DFT results

When Ag2HgBr4 [Fmm2] is calculated with PET-OMAD-S (machine-learned potential), the conventional cell volume is 869.4 Å³ and the number of formula units Z is 4.
When ScTaTcIr [F-43m] is calculated with DFT (r2SCAN), the unit-cell volume is 258.2 Å³ and the number of formula units Z is 4.
We ran MACE-MPA-0 (machine-learned potential) on ordered Zr0.5Ti0.5 [C2/m] and found that its unit cell volume is 162.4 Å³ and its number of atoms in the cell is 8.
We ran hybrid DFT (HSE06) on LaLiAuAg [R3m] and found that its unit cell volume (hexagonal axes, 12 atoms) is 273.5 Å³ and its volume per atom is 22.79 Å³.
When SiC [Imm2] is calculated with SevenNet-0 (machine-learned potential), the cell volume V (Z = 10) is 211.7 Å³.
When Ag6(TeO6)(O2) [R-3] is calculated with DFT (r2SCAN), the cell volume V (hexagonal axes) is 625.1 Å³ and the number of formula units Z is 3.
When NbRuAu [Cmcm] is calculated with DFT (r2SCAN), the unit cell volume (Z = 4) is 195.8 Å³.
We ran hybrid DFT (HSE06) on Cs2TlAlF6 [Fm-3m] and found that its conventional cell volume is 762.4 Å³ and its number of atoms in the cell is 40.
When LiMnPO4 [Pnma] is calculated with DFT-PBEsol, the unit cell volume is 296.8 Å³ and the number of atoms in the cell is 28.
When Ga5InP5As [P1] is calculated with SevenNet-l3i5+D3(BJ) (machine-learned potential), the volume of the unit cell is 260.2 Å³ and the number of formula units Z is 1.
We ran DFT (LDA) on Ti3SnC [Pm-3m] and found that its cell volume V is 72.34 Å³ and its number of formula units Z is 1.
When Nb2RuCu [P4/mmm] is calculated with DFT (r2SCAN), the unit cell volume is 61.78 Å³ and the number of formula units Z is 1.